| Crystal | Symmetry | Method | Result |
|---|---|---|---|
| Pb2ReF8 | P-1 | r2SCAN+rVV10 shifted to the HSE06 gap | refractive index n (λ → ∞) 1.77; high-frequency dielectric constant 3.14; real part of the complex refractive index at 589 nm 1.80; optical anisotropy Δn in the long-wavelength limit 0.026; birefringence value (Δn) at λ = 589 nm 0.028; Abbe number 44 |
| Ba₂BiCoO₅ | Cmc2₁, no. 36 | r2SCAN+U shifted to the HSE06 gap | refractive index n (λ → ∞) 2.13; high-frequency dielectric constant 4.53; real part of the complex refractive index at 589 nm 2.27; optical anisotropy Δn in the long-wavelength limit 0.055; birefringence value (Δn) at λ = 589 nm 0.073; photon energy at which the direct absorption coefficient reaches 1 μm⁻¹ 2.61 eV |